First-principles data

Crystal  Space group  Case  Method  Result
intermetallic NaHg  Cmcm, no. 63  -  r²SCAN  plasma frequency 4.85 eV; rms Fermi velocity 8.05 ×10⁵ m/s; resistivity times mean free path 18.4 ×10⁻¹⁶ Ω m²; lowest plasma frequency 3.25 eV; highest plasma frequency 5.60 eV; resistivity times mean free path along best axis 14.4 ×10⁻¹⁶ Ω m²
intermetallic Cu6ZnGa2  C2/m, no. 12  -  r²SCAN  formation energy -0.09 eV/atom
europium bismuth vanadium oxide (Eu2BiVO6)  Cmc2_1, no. 36  -  HSE  calculated band gap 1.00 eV
Ti3Ir2CuGa2Al  Amm2, no. 38  -  r²SCAN  log moment slope with log volume 1.75; hydrostatic bulk modulus 178 GPa
diamond-cubic Ge  -  vacancy-oxygen pair (v_Ge–O_i)  HSE  binding energy (positive if they attract) (Fermi level at the valence band's top) 1.52 eV; binding energy (positive if they attract) (Fermi level at mid-gap) 1.34 eV; binding energy (positive if they attract) (Fermi level at the conduction band's bottom) 0.93 eV; binding energy (positive if they attract) (between neutral defects) 1.52 eV
barium nickel nitride (BaNi2N2)  I4/mcm, no. 140  double counting: fixed, bands: pbesol, kelvin: 600  PBEsol+DMFT at 600 K with a fixed double counting  magnetic ions' share of the states at the poorer edge of the gap by DMFT, taken as 0 if there is no gap or a wide band sets it 0.00 %
BeHgZn3Te5  Imm2  -  GGA-PBEsol  formation energy -0.31 eV/atom
intermetallic Ti2Nb5Mo  I4/mmm, no. 139  -  r²SCAN  resistivity times mean free path along worst axis 10.1 ×10⁻¹⁶ Ω m²
zirconium molybdenum selenide (ZrMoSe4)  Pmmn, no. 59  -  HSE  calculated band gap 0.00 eV
Rh2GeAs  Pmc2_1, no. 26  -  r²SCAN  electrons per atom (filled shells, Rh 4d) 8.3; band centre from the Fermi level (filled shells, Rh 4d) -3.06 eV; electrons per atom (filled shells, Ge 4s) 1.4; band centre from the Fermi level (filled shells, Ge 4s) -9.27 eV; electrons per atom (filled shells, Ge 4p) 2.6; band centre from the Fermi level (filled shells, Ge 4p) -4.03 eV
strontium nickel germanide (SrNi5Ge3)  Cmcm, no. 63  -  r²SCAN  reflectance (450 nm) 51 %; reflectance (550 nm) 54 %; reflectance (633 nm) 60 %; reflectance (650 nm) 61 %
příbramite (CuSbSe2)  -  selenium interstitial (Se_i)  r2SCAN+rVV10 with HSE06 band edges  transition level above valence band (+1/0) 0.39 eV; transition level below conduction band (+1/0) 0.82 eV; transition level above valence band (0/-2) 0.96 eV; transition level below conduction band (0/-2) 0.25 eV
yttrium gold oxide (Y3AuO)  Cmcm, no. 63  -  r2SCAN+rVV10  density 7.59 g/cm³; energy above competing phases 44 meV/atom; cohesive energy 5.62 eV/atom; states at Fermi level 0.78 per eV per atom
P4_2/mnm MgF2(110) on top of P4_2/nmc HfO2(100)  -  -  r2SCAN+rVV10 with HSE06 band edges  valence offset (film less substrate) -2.95 eV; conduction offset (film less substrate) 0.378 eV
ZnInAlTe3Se  P1  -  HSE  electronic permittivity 7.44; refractive index 2.73; birefringence 0.107; reflectance below the gap 0.215; electronic polarisability 34.4 Å³ per formula unit
hafnium niobium oxide (HfNbO4)  I4_1md, no. 109  -  HSE  calculated band gap 1.52 eV
lanthanum gallium fluoride (LaGaF6)  Fm-3m, no. 225  -  r²SCAN  electron density of states mass 31 m_e; effective density of conduction states at 300 K 4.3e+21 per cm³; distance to the next conduction band 0.12 eV; hole mass 6.7 m_e; hole density of states mass 24 m_e; effective density of valence states at 300 K 3e+21 per cm³
intermetallic Zn2Ga5Sn  Immm, no. 71  -  r²SCAN  absorption of a small sphere in water (400 to 700 nm) 3.6 μm²/μm³; absorption of a small sphere in water (700 to 1350 nm) 1.1 μm²/μm³
lithium manganese bromide (LiMnBr4)  P2/m, no. 10  -  r2SCAN+U+rVV10  states at the Fermi level 0.16 per eV per atom
Am2ON  R-3m, no. 166  -  r²SCAN  field gradient Vzz (O) 0.01 ×10²¹ V/m²; field gradient Vzz (N) -0.24 ×10²¹ V/m²; field gradient's asymmetry (N) 0.00; quadrupole coupling size (N) 0.120 MHz; highest NQR line (N) 0.090 MHz
P6_3/mmc PdTe(10-10) grown on P6_3/mmc InGaO3(11-20)  -  -  r2SCAN+rVV10  shortest distance across 2.75 Å; interface dipole -0.25 eV
BeZnSi2P4  I-4  Ni on Zn's site, in the growth that favours it most  r2SCAN with HSE06 band edges  formation energy with Fermi level in mid gap 0.80 eV
barium lanthanum hafnium oxide (BaLa2HfO6)  R3, no. 146  -  HSE  calculated band gap 5.45 eV
cadmium zinc bismuth antimonide (CdZn2BiSb)  P3m1, no. 156  superlattice with a 1 + 1 repeat  HSE  density of states within about 0.4 eV of the Fermi level 0.227 states/eV per atom